Task: estimate the r2SCAN result for PuZr2N4 in Cmcm, No. 63.
Answer: formation enthalpy -1.69 eV atom⁻¹

Task: estimate the r2SCAN result for Ag2CdSnSe4 in P2/m, No. 10.
Answer: formation enthalpy -0.36 eV atom⁻¹
As measured, Ag2CdSnSe4 (orthorhombic, Cmc21) has a formation enthalpy of -300.8 kJ/mol, or -0.3897 eV/atom (298 K, EMF).

Task: estimate the SevenNet-0+D3(BJ) (machine-learned potential) result for HfPdGe in F-43m.
Answer: formation enthalpy -0.72 eV atom⁻¹

Task: estimate the vdW-DF2 result for LaAuAl in C2/m, No. 12 (remark: doubtful: it includes the strain energy of another functional's geometry).
Answer: formation enthalpy -0.68 eV atom⁻¹